Simulation summary

Q: What does r²SCAN+rVV10 with HSE06 band edges give for Pmn21 Ag3PS4 (010) covered by P63/mmc C (0001) (remark: this method failed a lab check: a barrier's change between two metals on one substrate)?
A: The barrier height Φ_Bn is 0.878 eV and the barrier height Φ_Bp is 1.42 eV.

Q: What does r²SCAN+rVV10 with HSE06 band edges give for Pnma BaCu2S2 (100) covered by Fm-3m Ag (110), fit 3 (remark: this method failed a lab check: a barrier's change between two metals on one substrate)?
A: The barrier height Φ_Bn is 1.22 eV and the barrier height Φ_Bp is 0.811 eV.

Task: estimate the r²SCAN with HSE06 band edges result for 6H-SiC (0001) covered by ZrC (remark: this method failed its lab check).
Answer: barrier height Φ_Bn 1.75 eV and barrier height Φ_Bp 1.16 eV

Q: What does HSE06 hybrid DFT give for Er3Si5(0001)/Si(111) interface with S substituted for Si (1.3×10¹⁴ atoms/cm²) (remark: a lone dopant may differ; an idealized interface; the same calculation in r2SCAN failed its lab check)?
A: The n-type SBH is 0.18 eV and the Φ_Bp is 0.97 eV.

Q: What does r²SCAN+rVV10 with HSE06 band edges give for P-4m2 CdZnTe2 (100) [zincblende (110)] covered by Pnma PtSi (101) (remark: this method failed a lab check: a barrier's change between two metals on one substrate)?
A: The barrier height Φ_Bn is 0.865 eV and the barrier height Φ_Bp is 0.664 eV.

Q: What does r²SCAN with HSE06 band edges give for Y3Au2 on AlP(001) (remark: this method failed its lab check)?
A: The barrier height Φ_Bn is 0.09 eV and the barrier height Φ_Bp is 2.16 eV.

Q: What does r²SCAN with HSE06 band edges give for 3C-SiC (110) covered by TiB (remark: this method failed its lab check)?
A: The barrier height Φ_Bn is -0.03 eV and the barrier height Φ_Bp is 2.25 eV.

Task: estimate the r²SCAN+rVV10 with HSE06 band edges result for Cc Cu2SiS3 (010) covered by Fm-3m Au (110) (remark: this method failed a lab check: a barrier's change between two metals on one substrate).
Answer: barrier height Φ_Bn 1.55 eV and barrier height Φ_Bp 0.960 eV

Task: estimate the r²SCAN with HSE06 band edges result for Si (110) covered by ErBi (remark: this method failed its lab check; 4f levels left out).
Answer: barrier height Φ_Bn 0.65 eV and barrier height Φ_Bp 0.47 eV

Task: estimate the r²SCAN+rVV10 with HSE06 band edges result for P63/mmc Ti2GaN(0001) on 4H SiC(10-10) (remark: this method failed a lab check: a barrier's change between two metals on one substrate).
Answer: barrier height Φ_Bn 1.39 eV and barrier height Φ_Bp 1.75 eV

Task: estimate the r²SCAN with HSE06 band edges result for CdSe (0001) covered by Hf3Si2 (remark: this method failed a lab check: a barrier's change between two contacts on one III–V crystal; this method failed a lab check: a barrier's change between two nitrides or other such compounds on Si or Ge).
Answer: barrier height Φ_Bn -0.516 eV and barrier height Φ_Bp 1.93 eV

As measured, Ni on MoTe2 has a Schottky barrier for electrons of 100 meV (exfoliated channel, flat-band condition, thermionic emission) and a Schottky barrier for holes of 0.47 eV (9 nm thick flake, FET transfer characteristics).
Q: What does r²SCAN+rVV10 with HSE06 band edges give for P63/mmc MoTe2 (0001) covered by Fm-3m Ni (110) (remark: this method failed a lab check: a barrier's change between two metals on one substrate)?
A: The barrier height Φ_Bn is 0.461 eV and the barrier height Φ_Bp is 0.748 eV.

Task: estimate the r²SCAN with HSE06 band edges result for AlN (0001) covered by ZrRu2 (remark: this method failed its lab check).
Answer: barrier height Φ_Bn 3.12 eV and barrier height Φ_Bp 2.49 eV

Q: What does r²SCAN with HSE06 band edges give for Si (111) covered by TiPt8 (remark: this method failed its lab check)?
A: The barrier height Φ_Bn is 0.45 eV and the barrier height Φ_Bp is 0.66 eV.

Task: estimate the r²SCAN with HSE06 band edges result for SrGe on 4H-SiC(000-1) (remark: this method failed its lab check).
Answer: barrier height Φ_Bn 2.73 eV and barrier height Φ_Bp 0.41 eV

Task: estimate the r²SCAN+rVV10 with HSE06 band edges result for CuZn (110)/rutile-type TiO2 (101).
Answer: barrier height Φ_Bn 0.41 eV

Q: What does r²SCAN+rVV10 with HSE06 band edges give for R3m InSe (0001) covered by R-3m PdCoO2 (01-15) (remark: this method failed a lab check: a barrier's change between two metals on one substrate)?
A: The barrier height Φ_Bn is -0.07 eV and the barrier height Φ_Bp is 1.19 eV.

Task: estimate the HSE06 hybrid DFT result for the interface of Pd(001) on GaAs(001) (remark: an idealized interface; the same calculation in r2SCAN failed its lab check on Si and Ge).
Answer: n-type SBH 0.79 eV and Φ_Bp 0.56 eV

Task: estimate the r²SCAN+rVV10 with HSE06 band edges result for TiN(001) on TiO2(101) (anatase structure).
Answer: barrier height Φ_Bn 0.0787 eV

Task: estimate the r²SCAN+rVV10 with HSE06 band edges result for I4/m Ti5Te4(110) on R-3c AlF3(11-20) (remark: this method failed a lab check: a barrier's change between two metals on one substrate).
Answer: barrier height Φ_Bn 0.86 eV and barrier height Φ_Bp 9.88 eV

Task: estimate the r²SCAN+rVV10 with HSE06 band edges result for P-3m1 HfS2 (0001) covered by Im-3m W (110) (remark: this method failed a lab check: a barrier's change between two metals on one substrate).
Answer: barrier height Φ_Bn 0.19 eV and barrier height Φ_Bp 1.66 eV

Q: What does r²SCAN+rVV10 with HSE06 band edges give for P3121 AlAsO4 (0001) covered by Pm-3m SrHg (111) (remark: this method failed a lab check: a barrier's change between two metals on one substrate)?
A: The barrier height Φ_Bn is 0.880 eV and the barrier height Φ_Bp is 5.35 eV.

Task: estimate the r²SCAN with HSE06 band edges result for AlN (0001) covered by LaIr5 (remark: this method failed its lab check).
Answer: barrier height Φ_Bn 3.11 eV and barrier height Φ_Bp 2.50 eV

Q: What does r²SCAN with HSE06 band edges give for Cd2SeTe (001) covered by ZrSi (remark: this method failed a lab check: a barrier's change between two contacts on one III–V crystal; this method failed a lab check: a barrier's change between two nitrides or other such compounds on Si or Ge)?
A: The barrier height Φ_Bn is 0.197 eV and the barrier height Φ_Bp is 0.900 eV.

Q: What does r²SCAN with HSE06 band edges give for BAs (110) covered by La (remark: this method failed a lab check: a barrier's change between two contacts on one III–V crystal; this method failed a lab check: a barrier's change between two nitrides or other such compounds on Si or Ge)?
A: The barrier height Φ_Bn is 1.44 eV and the barrier height Φ_Bp is 0.32 eV.

Task: estimate the r²SCAN with HSE06 band edges result for BAs (110) covered by Ca (remark: this method failed a lab check: a barrier's change between two contacts on one III–V crystal; this method failed a lab check: a barrier's change between two nitrides or other such compounds on Si or Ge).
Answer: barrier height Φ_Bn 1.28 eV and barrier height Φ_Bp 0.484 eV

Q: What does r²SCAN with HSE06 band edges give for Ge (111) covered by YSi?
A: The barrier height Φ_Bn is 0.43 eV and the barrier height Φ_Bp is 0.22 eV.

Task: estimate the r²SCAN with hybrid band edges result for an a-Si0.8Al0.2O1.9 gate dielectric on 1L-MoTe2 (remark: a learned potential made the glass; this method failed its lab check).
Answer: conduction band offset of Si0.8Al0.2O1.9 with respect to MoTe2 2.164 eV and valence band offset of MoTe2 with respect to Si0.8Al0.2O1.9 5.44 eV

Task: estimate the r²SCAN+rVV10 with HSE06 band edges result for R-3c AlF3 (0001) covered by Fm-3m Ir (111) (remark: this method failed a lab check: a barrier's change between two metals on one substrate).
Answer: barrier height Φ_Bn 3.98 eV and barrier height Φ_Bp 6.77 eV

Q: What does r²SCAN+rVV10 with HSE06 band edges give for Fm-3m Rh(100) on F-43m TiCoSb(100) (remark: this method failed a lab check: a barrier's change between two metals on one substrate)?
A: The barrier height Φ_Bn is 0.712 eV and the barrier height Φ_Bp is 0.688 eV.

Task: estimate the r²SCAN+rVV10 with HSE06 band edges result for P63/mmc SrAgP (10-10) covered by Fm-3m YB12 (111) (remark: this method failed a lab check: a barrier's change between two metals on one substrate).
Answer: barrier height Φ_Bn 1.24 eV and barrier height Φ_Bp -0.293 eV

Q: What does r²SCAN+rVV10 with HSE06 band edges give for I-42d AgAlTe2 (110) covered by C2/m NbSb2 (20-1) (remark: this method failed a lab check: a barrier's change between two metals on one substrate)?
A: The barrier height Φ_Bn is 1.31 eV and the barrier height Φ_Bp is 0.65 eV.